At the r²SCAN level, AlZn3Pd4Sr2 in P-4m2 shows a volume of 19.7 Å³/atom. According to r²SCAN and r²SCAN+rVV10, AuAgCs2Cl6 in I4/mmm has a static dielectric constant of 11.7. At the r²SCAN+rVV10 shifted to the HSE06 gap level, AgIn3As2S2 in P-4m2 shows a calculated onset above band gap of 0.03 eV, an onset of direct absorption at 10 per μm of 2.49 eV, a direct absorption at 589 nm of 8.8 per μm and an efficiency of an ideal solar cell 0.5 μm thick by direct absorption of 21.8 %. At the r²SCAN level, Ir3RhMn in Cm shows a states at the Fermi level per eV per atom of its element (Mn 3d) of 0.44, a states at the Fermi level per eV per atom of its element (Rh 4d) of 0.79 and a states at the Fermi level per eV per atom of its element (Ir 5d) of 0.89. At the GGA-PBEsol level, BiCuSrSe3 in P21/m shows a bulk modulus of 46 GPa. At the HSE06 level, Al on Hf's site next to Si on Hf's site in HfO2 in Pca21 shows a binding energy (positive if they attract) (Fermi level at mid-gap) of 0.72 eV, a binding energy (positive if they attract) (Fermi level at the conduction band's bottom) of 0.38 eV and a binding energy (positive if they attract) (between neutral defects) of 0.69 eV. According to r²SCAN+rVV10 with HSE06 band edges, orthorhombic OsP2(101) deposited on tetragonal PrSF(001) (remark: 4f levels left out) has a valence offset (film less substrate) of 1.86 eV and a conduction offset (film less substrate) of 1.16 eV. According to r²SCAN+rVV10, In2PbBr2Cl2 in C2/m has a nearest neighbours (Pb–Cl) of 2.89 Å, a nearest neighbours (Pb–Br) of 3.01 Å and a nearest neighbours (In–Br) of 3.08 Å. At the r²SCAN, with faces that a learned potential relaxed and DFT didn't level, V3LiO4 in Pm-3m (face: (3 1 0)) shows a formation energy of a 5 nm particle, from slabs that a learned potential relaxed and DFT didn't of -2.298 eV per atom. According to r²SCAN+U+rVV10, NiTlSbCl6 in P312 has a mean electron effective mass of 19.00 m_e. According to Boltzmann equation in r²SCAN, HfSnO4 in P2/c (temperature: 300) has a mean lattice thermal conductivity at 300 K by the Boltzmann equation in r2SCAN of 15.82 W/(m K), a lattice thermal conductivity in its worst direction at 300 K by the Boltzmann equation in r2SCAN of 12.35 W/(m K), a ratio of the best direction's lattice thermal conductivity to the worst's at 300 K by the Boltzmann equation in r2SCAN of 1.50, a mean width of the phonons, as a share of their frequency, at 300 K by the Boltzmann equation in r2SCAN of 1.08 % and a share of the lattice thermal conductivity that is tunnelling between modes at 300 K by the Boltzmann equation in r2SCAN of 1.94 %. According to HSE06, a neutral Ne interstitial in CsKNa2Te2 in P4mm (24-atom cell) has a calculated widest gap near the Fermi level of 2.704 eV and a calculated gap between filled and empty levels of 2.704 eV. According to r²SCAN, Ga8Pd4Ca in I4/mmm (remark: metallic, and in good metals electrons carry most of the heat) has a bulk over shear modulus of 2.33, a longitudinal sound speed of 4.64 km/s, a transverse sound speed of 2.43 km/s, a mean sound speed of 2.71 km/s, a Debye temperature of 319 K and a minimum lattice thermal conductivity of 0.82 W/(m K). At the r²SCAN+rVV10 level, ThCe2Ca3P6 in C2/m shows a nearest neighbours (Ce–P) of 2.85 Å, a nearest neighbours (Th–P) of 2.89 Å and a nearest neighbours (Ca–P) of 2.95 Å. At the MVS level, β-MoB in Cmcm (-0.8% uniaxial strain along [010]) (remark: doubtful: the k-mesh, or the interpolation on it, may be too coarse) shows a density of states within about 0.2 eV of the Fermi level of 0.439 states/eV per atom and a mean Fermi velocity of 5.852 10⁵ m/s. According to HSE06, MgYIr2Ge2 in P-3m1 has a lowest optical phonon at the zone centre (negative if imaginary) of 81.87 cm⁻¹. According to r²SCAN+rVV10, a cubic ZnTe(110)/cubic CdS(110) stack has a work of separation of 1.06 J/m², a shortest distance across of 2.32 Å and an interface dipole of -0.0653 eV. At the r²SCAN level, HfCo4Ge6 in I-42m (remark: metallic, and in good metals electrons carry most of the heat) shows a bulk over shear modulus of 2.44, a longitudinal sound speed of 5.20 km/s, a transverse sound speed of 2.68 km/s, a mean sound speed of 3.00 km/s, a Debye temperature of 365 K and a minimum lattice thermal conductivity of 0.98 W/(m K). According to BEEF-vdW, Ga2CoFeV2Mo2 in P-4m2 has a net magnetic moment of 0.37 μB/atom. At the HISS level, GaIn4P2As3(100) in C2 (slab thickness = 14.0 Å) shows a surface electron affinity of 3.38 eV. At the r²SCAN level, NbLi2O3 in Immm shows an electrons per atom (filled shells, Nb 4d) of 2.9, a band centre from the Fermi level (filled shells, Nb 4d) of -5.35 eV, an electrons per atom (filled shells, O 2p) of 5.1 and a band centre from the Fermi level (filled shells, O 2p) of -5.51 eV. At the r²SCAN+U level, BaCu4TiO17P4 in P4/nmm shows an energy above hull of 0.0 meV/atom and a density of 4.18 g/cm³. According to r²SCAN, Ni5CuAl6 in Cmmm has an interband ε2 (0.5 eV) of 40, an interband ε2 (0.75 eV) of 14, an interband ε2 (1 eV) of 6.8, an interband ε2 (1.25 eV) of 4.0, an interband ε2 (1.5 eV) of 3.2 and an interband ε2 (2 eV) of 6.9. At the r²SCAN with spin–orbit coupling level, epsilon-HfH2 in I4/mmm (remark: The undoped crystal's own electrons and holes change the coefficient by 10 μV/K or more up to 10²¹ per cm³ at 300 K, up to 10²¹ at 600 K and up to 10²¹ at 900 K, and the second set's often at heavier doping and lower temperature too. Those values, of which some even have their sign reversed, hang on the overlap, and on giving electrons and holes the same relaxation time. r2SCAN can close a real gap. HSE06 gives these bands no gap) shows a undoped conductivity over relaxation time (300 K) of 250 ×10¹⁸ per Ω m s, a undoped conductivity over relaxation time (600 K) of 260 ×10¹⁸ per Ω m s and a undoped conductivity over relaxation time (900 K) of 260 ×10¹⁸ per Ω m s.